DFT results

SrPbBr2F2 [#99] by r²SCAN => electron density of states mass 0.44 m_e, effective density of conduction states at 300 K 7.3e+18 per cm³, distance to the next conduction band 2.46 eV, hole mass 2.5 m_e, hole density of states mass 6.6 m_e, effective density of valence states at 300 K 4.3e+20 per cm³
FrGaHP3O10 [#5] by r²SCAN => electron density of states mass 0.47 m_e, effective density of conduction states at 300 K 8.1e+18 per cm³, distance to the next conduction band 1.69 eV, hole mass 10 m_e, hole density of states mass 15 m_e, effective density of valence states at 300 K 1.5e+21 per cm³
Rb5NdO4 [#59] by r²SCAN+rVV10 => electron density of states mass 0.46 m_e, effective density of conduction states at 300 K 7.9e+18 per cm³, distance to the next conduction band 1.50 eV, hole mass 3.7 m_e, hole density of states mass 3.5 m_e, effective density of valence states at 300 K 1.6e+20 per cm³
Ba4CaMn2O9 [#150] by r²SCAN+U => electron density of states mass 9.8 m_e, effective density of conduction states at 300 K 7.7e+20 per cm³, distance to the next conduction band of its spin 0.00 eV, hole mass 15 m_e, hole density of states mass 8.3 m_e, effective density of valence states at 300 K 6e+20 per cm³
Mg6Se5S [C2/m] by r²SCAN => electron density of states mass 0.67 m_e, effective density of conduction states at 300 K 1.4e+19 per cm³, distance to the next conduction band 1.65 eV, hole mass 0.89 m_e, hole density of states mass 2.7 m_e, effective density of valence states at 300 K 1.1e+20 per cm³
Mg3VI8 [#166] by r²SCAN+U+rVV10 => electron density of states mass 2.1 m_e, effective density of conduction states at 300 K 7.6e+19 per cm³, distance to the next conduction band of its spin 0.12 eV, hole mass 11 m_e, hole density of states mass 9.3 m_e, effective density of valence states at 300 K 7.1e+20 per cm³
LiGeBS4 [I-4] by r²SCAN => electron density of states mass 1.5 m_e, effective density of conduction states at 300 K 4.6e+19 per cm³, distance to the next conduction band 0.80 eV, hole mass 0.97 m_e, hole density of states mass 0.97 m_e, effective density of valence states at 300 K 2.4e+19 per cm³
C19H14N2 [#2] by r²SCAN+rVV10 => electron density of states mass 4.6 m_e, effective density of conduction states at 300 K 2.5e+20 per cm³, distance to the next conduction band 0.04 eV, hole mass 4.9 m_e, hole density of states mass 6.7 m_e, effective density of valence states at 300 K 4.3e+20 per cm³
(NH4)2Pd(C2O4)2·2H2O [#14] by r²SCAN+rVV10 => electron density of states mass 35 m_e, effective density of conduction states at 300 K 5.1e+21 per cm³, distance to the next conduction band 0.00 eV, hole mass 13 m_e, hole density of states mass 13 m_e, effective density of valence states at 300 K 1.1e+21 per cm³
Cs2Sn2Te2Se [C2/m] by r²SCAN+rVV10 => electron density of states mass 2.9 m_e, effective density of conduction states at 300 K 1.2e+20 per cm³, distance to the next conduction band 1.15 eV, hole mass 0.40 m_e, hole density of states mass 0.74 m_e, effective density of valence states at 300 K 1.6e+19 per cm³
Zn2MnSbO6 [P1] by r²SCAN+U => electron density of states mass 5.4 m_e, effective density of conduction states at 300 K 3.2e+20 per cm³, distance to the next conduction band of its spin 1.57 eV, hole mass 7.0 m_e, hole density of states mass 10 m_e, effective density of valence states at 300 K 8.2e+20 per cm³
Bi2(SO4)3 [#15] by r²SCAN => electron density of states mass 1.3 m_e, effective density of conduction states at 300 K 3.8e+19 per cm³, distance to the next conduction band 0.39 eV, hole mass 3.3 m_e, hole density of states mass 3.0 m_e, effective density of valence states at 300 K 1.3e+20 per cm³